r2SCAN+rVV10 run on C13H14BrNO (space group P21) finished: shortest C–H bond length = 1.08 angstrom, shortest C–O bond length = 1.22 angstrom, minimum C–C interatomic distance = 1.33 angstrom, shortest C–N bond length = 1.37 angstrom, shortest C–Br bond length = 1.90 angstrom
r2SCAN+rVV10 run on C22H24CdCl2N8O2S2 (space group P-1) finished: principal component of the electric field gradient at the cadmium site = 5.85 ×10²¹ V/m², Cd quadrupolar asymmetry parameter ηQ = 0.77, principal component of the electric field gradient at the oxygen site = -16.5 ×10²¹ V/m², O quadrupolar asymmetry parameter ηQ = 0.83, magnitude of CQ(O) = 10.2 MHz, highest nuclear quadrupole resonance frequency of oxygen = 2.77 MHz
r²SCAN run on Zr5TaSb2 (space group I4/mcm) finished: DOS(EF) = 0.90 per eV per atom
r²SCAN run on BN (space group P-6m2) (remark: signs depend on the cell's orientation) finished: SHG coefficient d22 = -14.5 pm/V
r2SCAN+rVV10 run on KAgPuS3 (space group P21/m) finished: Pu spin moment magnitude (with SOC) = 3.82 Bohr magnetons
r²SCAN run on WAl5 (space group P6322), Mn substituting for W, 1 in 6 finished: a-axis lattice constant = 4.853 angstrom, length of lattice vector c = 8.796 angstrom, ⟨dNN⟩ (dopant site, 12-fold coordination) = 2.736 angstrom, per-atom volume change ΔV/V0 = -1.059 %
r2SCAN with HSE06 band edges run on DyPS4 (space group I41/acd), substitutional O on the S site, 32g site at (0.07, 0.0, 0.84), under growth conditions most favorable to the defect finished: formation energy at the VBM for charge state 0 = 0.63 eV, formation energy at the VBM for charge state -1 = 3.99 eV, formation energy at the VBM for charge state -2 = 7.17 eV
r2SCAN with HSE06 band edges run on chalcopyrite silver aluminum sulfide (space group I-42d), Ag vacancy (remark: further charges may be stable) finished: (−/0) thermodynamic transition level above the valence band edge = 0.47 eV, (−/0) thermodynamic transition level below the conduction band edge = 2.69 eV
r²SCAN run on Ti7MnFe16Si8 (space group R3m) finished: maximum on-site magnetic moment = 2.72 Bohr magnetons, magnetization = 0.10 T, absolute spin polarisation at the Fermi level = 100 %, energy advantage of parallel spin alignment over the best alternative arrangement = 18 meV per magnetic atom
HSE06+D3(BJ) run on Al2Ge (space group P63/mmc) (remark: without LO-TO splitting) finished: maximum zone-center phonon frequency (no LO-TO splitting) = 437 cm-1
r2SCAN+rVV10 run on NaCaSb (space group P-62m) finished: distance to the convex hull = 0.0 meV per atom, crystal binding energy relative to isolated atoms = 3.00 eV atom⁻¹, density ρ = 3.59 g/cc, formation enthalpy with spin-orbit coupling = -0.956 eV atom⁻¹
HSE run on C9H13ClN2O5 (space group P-1) finished: calculated min. direct gap = 4.12 eV, calculated E_gap with SO coupling = 4.05 eV